First-principles data

Formula	Space group	System	Functional	Remark	Result
CaHF	P4/nmm	-	PBEsol	-	onset of strong absorption (10 per μm) 4.090 eV; reflectance at 589 nm 8.792 %; refractive index at 589 nm 1.843; extinction coefficient at 589 nm 0.000; refractive index at 193 nm 1.500; extinction coefficient at 193 nm 0.797
Sc5Ag4Tl	P4/mmm	-	HSE06	-	bulk modulus 82 GPa
YMg2CuAu4	R-3m	-	r2SCAN	-	colour CIELAB (L*) 84; colour CIELAB (a*) 6; colour CIELAB (b*) 9; colour CIELAB (C*) 11
SrCr$_5$Se$_8$	Cm	-	r2SCAN	-	mean Bader charge (Sr) 1.54 e; mean Bader charge (Cr) 1.23 e; mean Bader charge (Se) -0.96 e
TiV$_2$O$_6$	C2/m	-	r2SCAN+U	-	bulk modulus 130 GPa
Y$_6$ScAlN$_8$	R$\bar{3}$m	neutral vacant Y site (Va$_\text{Y}$) (site 3 of 3), simulation box of 48 atoms	TM	doubtful: the moment doesn't fit the electron count, so bands are partly filled on this k-mesh	net spin moment of the cell 1.476 μB; largest spin moment on one atom 0.386 μB
FrCo(SO$_4$)$_2$	P$\bar{1}$	-	r2SCAN+U	-	field gradient Vzz (S) -2.71 ×10²¹ V/m²; field gradient's asymmetry (S) 0.74; quadrupole coupling size (S) 4.54 MHz; highest NQR line (S) 2.47 MHz
MnNpF6	Fm-3m	-	r2SCAN+U shifted to the HSE06 gap	-	onset of direct absorption at 10 per μm 4.17 eV; direct absorption at 589 nm 0.00 per μm; efficiency of an ideal solar cell 0.5 μm thick by direct absorption 0.0 %
NiPt$_8$	I4/mmm	-	r2SCAN	-	net magnetic moment 0.3 μB/atom
FeTi$_5$(PO$_4$)$_6$	P1	-	r2SCAN+U shifted to the HSE06 gap	-	refractive index at long wavelengths 2.00; electronic permittivity 4.02; refractive index at 589 nm 1.61; birefringence at long wavelengths 0.453; birefringence at 589 nm 0.629; onset of direct absorption at 1 per μm 1.32 eV
KLiSrCl$_4$	P2$_1$/m	-	r2SCAN+rVV10	-	formation energy -2.5 eV/atom
Cs$_2$Yb$_2$BiP	P4mm	-	r2SCAN+rVV10	-	mean Bader charge (Cs) 0.65 e; mean Bader charge (Yb) 1.28 e; mean Bader charge (Bi) -1.85 e; mean Bader charge (P) -2.00 e